formula & space group & functional & mean linear CTE at room temperature [ppm/K] & linear thermal expansivity α averaged over the range 300–1000 K [ppm/K] & direction-averaged linear thermal expansivity at room temperature from a full quasi-harmonic calculation [ppm/K] & electronic contribution to the thermal expansion coefficient [ppm/K] & average Gruneisen parameter at room temperature & thermal pressure coefficient at room temperature [MPa/K] \\
\hline
Cu$_2$Ho$_2$In & P4/mbm & DFT-r2SCAN & 13.4 & 13.9 & 14.4 & 0.2 & 1.60 & 3.2 \\